Computed values

O4 Sr1 Y2 (Fd-3m, No. 227); r²SCAN; nearest-neighbour bond length d(Y–O): 2.29 Å; nearest-neighbour bond length d(Sr–O): 2.40 Å
Hf1 S4 V1 (P-3m1, No. 164); GGA-PBEsol; density of states within about 0.4 eV of the Fermi energy: 0.418 states/eV per atom; spin polarisation of the electronic states near the Fermi level: 79.39 %; max. atomic spin moment ms: 1.414 μB
ordered Nb₀.₅Ta₀.₅Al₃ (C2/m, No. 12); GGA-PBEsol (remark: doubtful); electron-phonon interaction constant lambda: 0.104; electron mean free path at room temperature: 36.19 nm
C1 W2 (Pbcn, No. 60); r²SCAN; volume: 12.4 Å^3/atom
Cs1 La1 O12 P4 (P2₁, No. 4); r²SCAN; wavenumber of the most intense Raman band: 1178 cm^-1; percent area of the most intense Raman band: 18; scattering efficiency of the strongest Raman line: 34 ×10⁻⁹ per cm per sr; differential Raman cross section per unit volume summed over all lines: 190 ×10⁻⁹ per cm per sr; average high-frequency dielectric constant ε∞: 2.43
Co1 Mg1 Ni4 O8 (P-1, No. 2); r2SCAN+U; Co quadrupolar coupling constant CQ (absolute value): 162 MHz; highest nuclear quadrupole resonance frequency of cobalt: 34.6 MHz
Ag4 Ca1 Cl6 (Cm, No. 8); r2SCAN+rVV10; electron effective mass for density of states calculations: 0.36 m0; effective density of states in the conduction band at room temperature: 5.5e+18 cm^-3; energy distance from the lowest conduction band to the next: 1.39 eV; effective mass (holes): 2.2 m0; mdh*: 4.7 m0; effective density of states in the valence band at room temperature: 2.6e+20 cm^-3
Al1 Ca2 F8 (C2/m, No. 12); r²SCAN; mean force-constant self-term for Ca: 129 N/m; mean force-constant self-term for Al: 356 N/m; mean force-constant self-term for F: 115 N/m
chalcopyrite MgSiP₂, n-type conduction; PBEsol on HSE06 bands; conductivity effective mass along a at room temperature: 0.34 m0; conductivity effective mass along the c axis at room temperature: 0.38 m0
hexagonal SrAg₅(0001) grown on hexagonal Zr(0001); r2SCAN+rVV10; work per unit area to separate the interface into two free surfaces: 2.89 J/m^2; minimum atom–atom distance between film and substrate: 2.92 Å; work function difference (SrAg₅ minus Zr): -0.144 eV
RhPdSn4 (P4/mmm); r²SCAN; interband part of Im ε(ω) at a photon energy of 3 eV: 14; interband part of Im ε(ω) at a photon energy of 5 eV: 7.7
Cu1 S3 Sc1 Sr1 (Cmcm, No. 63), lanthanum dopant on a strontium site (La_Sr), at the chemical potential limit most favorable to the defect; r2SCAN with HSE06 band edges; defect formation enthalpy with the Fermi energy at midgap: 0.05 eV
TaGeSi (Cmmm); r2SCAN+SOC; volume: 15.3 Å^3/atom
Pt4Zn3Al (I4/mmm); HSEsol; K0: 209 GPa
B2 Mg3 Mn1 O8 (C2/m, No. 12), evaluated at temperature T = 300 K; r2SCAN+U; frequency at 50% cumulative lattice thermal conductivity: 120 cm^-1; frequency at 90% cumulative lattice thermal conductivity: 287 cm^-1
β-AgI; r2SCAN and r2SCAN+rVV10; electronic contribution to the dielectric constant: 4.67; ionic contribution to the dielectric constant: 1.55; optical index n: 2.16; Δn: 0.016; normal-incidence reflectance below the band gap: 0.135; electronic part of the polarisability (αel): 9.09 Å³ per formula unit; vs experimental value: electronic permittivity = 4.2 (β (wurtzite)), refractive index = 2.21 (iodargyrite, at 589 nm), size of the birefringence = 0.01 (iodyrite, single crystal, at 589 nm)